First-principles data

formula & space group & theory & result \\
\hline
LiCrNbO$_{4}$ & Imma, #74 & DFT (LDA) & unit cell volume 285.7 Å³; number of atoms in the cell 28 \\
NbAg$_{4}$ & I4/m, #87 & DFT (r2SCAN) & unit cell volume 172.5 Å³; number of atoms in the cell 10 \\
BaAuTlPb$_{2}$ & I4mm, #107 & DFT (r2SCAN) & unit cell volume 312.3 Å³; number of formula units Z 2; volume per atom 31.23 Å³ \\
chalcopyrite MgSnAs$_{2}$ & - & r²SCAN+rVV10 & unit cell volume (16 atoms) 437.8 Å³ \\
Pb2Sn2SeTe3 & R-3m & DFT (r2SCAN) & unit cell volume (hexagonal axes) 772.8 Å³; number of atoms in the cell 24 \\
Fe$_{4}$Co$_{3}$Ni & Pmm2, #25 & EAM (force field) & unit cell volume 90.56 Å³; number of formula units Z 1 \\
NiSi$_{9}$ & P6$_{3}$/mmc, #194 & DFT (r2SCAN) & unit cell volume (Z = 2) 412.6 Å³ \\
ordered Ta$_{0.75}$Nb$_{0.25}$P & C2, #5 & DFT (PBEsol) & unit cell volume (16 atoms) 247.7 Å³ \\
Sr$_{2}$CaAu$_{2}$ & P4/mbm, #127 & DFT (PBEsol) & unit cell volume (10 atoms) 293.9 Å³ \\
Cs$_{3}$NaW$_{2}$O$_{8}$ & P$\bar{3}$m1, #164 & DFT (r2SCAN) & unit cell volume 289.2 Å³; number of formula units Z 1; volume per atom 20.66 Å³ \\
TiAl & P-6m2 & DFT (PBEsol) & unit cell volume (Z = 1) 32.77 Å³ \\
HgZn4S5 & R3m & r²SCAN+rVV10 & unit cell volume (hexagonal axes) 613.8 Å³; number of formula units Z 3 \\